Experimentally, MnZrF6 (phase not stated) has a density of 3.2 g/cm³ (directly measured density). With r2SCAN, we obtain for MnZrF₆ (manganese hexafluorozirconate) (space group P6₃/mmc) a volumetric mass density of 3.10 g cm⁻³ and a cohesive energy per atom of 5.36 eV atom⁻¹.
With r2SCAN+rVV10, we obtain for Cs2Pd3Si3 (space group C2) a volumetric mass density of 5.41 g cm⁻³, an energy above the convex hull of competing phases of 52 meV per atom, a cohesive energy per atom of 4.08 eV atom⁻¹ and a Fermi-level density of states of 0.15 per eV per atom.
Calculations on BaCdAsH (space group P3m1) with r2SCAN yield a volumetric mass density of 5.83 g cm⁻³, an energy above the convex hull of competing phases of -60 meV per atom and a cohesive energy per atom of 2.88 eV atom⁻¹.
Calculations on BaLaCu2O6 (space group P4/mmm) with r2SCAN yield a volumetric mass density of 7.05 g cm⁻³, a cohesive energy per atom of 4.98 eV atom⁻¹ and a Fermi-level density of states of 0.256 per eV per atom.
Calculations on In6Te2Se7 (space group P31m) with PBE yield a volumetric mass density of 5.20 g cm⁻³, an energy above the convex hull of competing phases of 32 meV per atom and a cohesive energy per atom of 2.93 eV atom⁻¹.
With r2SCAN, we obtain for LiAc₂TaO₆ (space group P2₁/c) a volumetric mass density of 9.10 g cm⁻³, an energy above the convex hull of competing phases of -28 meV per atom and a cohesive energy per atom of 6.75 eV atom⁻¹.
With PBEsol, we obtain for PdPtSn₂ (space group P-3m1) a volumetric mass density of 11.24 g cm⁻³, an avg. NN distance r_NN of 2.728 angstrom, a unit cell dimension a of 4.101 angstrom, a unit cell dimension c of 5.465 angstrom and an average distance from the Pt site to its 8 nearest neighbors of 2.728 angstrom.
As measured, Ba2SnO4 (I4/mmm) has a density of 6.4 g/cm³ (nanostructure, experimental, nanocrystalline powder, hydrostatic in toluene). With r2SCAN+rVV10, we obtain for K2NiF4-type dibarium stannate a volumetric mass density of 6.68 g cm⁻³, an energy above the convex hull of competing phases of -28 meV per atom and a cohesive energy per atom of 5.46 eV atom⁻¹.